Simulation summary

Q: What does r²SCAN+rVV10 give for U2SbTe in R-3m?
A: The G-modulus is 30 GPa and the modulus of elasticity is 76 GPa.

Task: estimate the RPA@r²SCAN result for Cs2CoSeSF in No. 156.
Answer: formation energy referenced to the P-3m1 phases of Cs2CoS2F and Cs2CoSe2F -0.717 meV per atom

Q: What does r²SCAN+rVV10 with HSE06 band edges give for In on the Cd site (In_{Cd}) in Cd(CH4N2S)2(SCN)2·2H2O in No. 2?
A: The number of unpaired spins in charge state +1 is 0.00, the number of unpaired spins in charge state 0 is 1 and the number of unpaired spins in charge state -1 is 0.00.

Task: estimate the MACE-MPA-0 (machine-learned potential) result for the (010) surface plane of bowieite (Rh2S3) (6.0 Å film).
Answer: surface formation energy 0.81 J m-2